Simulation summary

Task: estimate the DFT (PBE) result for α-Co₂Si.
Answer: unit-cell volume (12 atoms) 127.6 Å³ and volume per atom 10.63 Å³

Task: estimate the DFT (PBE) result for sodium lithium oxide (Na₅LiO₃) (space group Cm, monoclinic).
Answer: unit-cell volume 247.9 Å³ and number of formula units Z 2

Task: estimate the BEEF-vdW result for SrGe₂P₂ (space group R-3m, rhombohedral).
Answer: unit-cell volume (hexagonal axes) 351.4 Å³, number of formula units Z 3 and volume per atom 23.43 Å³

Q: What does SevenNet-0 (machine-learned potential) give for cesium potassium osmium fluoride (CsKOs₂F₁₂) (space group R-3m, rhombohedral)?
A: The unit-cell volume (hexagonal axes, 48 atoms) is 860.7 Å³.

Task: estimate the r2SCAN+rVV10 result for magnesium tin chloride (MgSn₂Cl₆) (space group R3, rhombohedral).
Answer: unit-cell volume (hexagonal axes, Z = 3) 727.6 Å³ and volume per atom 26.95 Å³

Q: What does DFT-LDA give for NaCl-type WN?
A: The unit-cell volume is 78.23 Å³ and the number of formula units Z is 4.

Q: What does AM05 give for intermetallic Cu₇Ga (space group P2/m, monoclinic)?
A: The unit-cell volume (8 atoms) is 92.96 Å³.

Q: What does DFT (PBEsol) give for Sn4SeSTe2 (space group P4/mmm)?
A: The unit-cell volume is 226.2 Å³, the number of formula units Z is 1 and the volume per atom is 28.27 Å³.

Task: estimate the HSE06 hybrid DFT result for Cd₃Zn₂SeSTe₃ (space group Cm, monoclinic).
Answer: unit-cell volume 583.7 Å³, number of atoms in the cell 20 and volume per atom 29.18 Å³

Q: What does r2SCAN+rVV10 give for CaLa2N (space group P-3m1)?
A: The unit-cell volume (4 atoms) is 119.4 Å³ and the volume per atom is 29.86 Å³.

Q: What does DFT (PBEsol) give for Zn₂SeTe (space group R-3m, rhombohedral)?
A: The unit-cell volume (hexagonal axes) is 245.8 Å³, the number of formula units Z is 3 and the volume per atom is 20.48 Å³.

Q: What does PET-OMAD-S (machine-learned potential) give for ZrSi₂O₆ (space group C222, orthorhombic)?
A: The unit-cell volume is 308.1 Å³ and the number of atoms in the cell is 18.

Task: estimate the r2SCAN meta-GGA result for manganese rhodium silicide (Mn₅Rh₆Si) (space group Immm, orthorhombic).
Answer: unit-cell volume (24 atoms) 329.3 Å³

Task: estimate the r2SCAN+rVV10 result for Cs₁₀LiBiCu₄Nb₄Te₂₀ (space group C2, monoclinic).
Answer: unit-cell volume (80 atoms) 3034 Å³

Task: estimate the DFT (PBEsol) result for intermetallic YScCu₆ (space group P4/mmm, tetragonal).
Answer: unit-cell volume 117.0 Å³ and number of formula units Z 1

Q: What does r2SCAN meta-GGA give for intermetallic YMg₇ (space group Fm-3m, cubic)?
A: The unit-cell volume (32 atoms) is 784.3 Å³.